DFT results

PBEsol predicts that HfAgF6 (I4/mmm) has a unit cell volume of 290.9 Å³, a number of formula units Z of 2 and a volume per atom of 18.18 Å³.
PET-OMat-S (machine-learned potential) gives CrTi2HfN4 (Cmmm) a unit cell volume (Z = 2) of 158.7 Å³ and a volume per atom of 9.920 Å³.
PBEsol predicts that Hf3Co (Cmcm) has a unit cell volume of 295.7 Å³ and a number of atoms in the cell of 16.
PBEsol predicts that MgHg2S2Se (I4mm) has a unit cell volume (12 atoms) of 248.6 Å³.
PBE+U gives Gd2S2Se (Pnma) a unit cell volume of 474.8 Å³ and a number of atoms in the cell of 20.
AM05 predicts that NiAuAgIn (I-4m2) has a unit cell volume (8 atoms) of 127.2 Å³ and a volume per atom of 15.90 Å³.
r2SCAN gives RbTl(SeO4)2 (R-3) a unit cell volume (hexagonal axes) of 586.8 Å³ and a number of formula units Z of 3.
PBE gives Ca6N2AsP (Pmn2_1) a unit cell volume (Z = 2) of 429.1 Å³.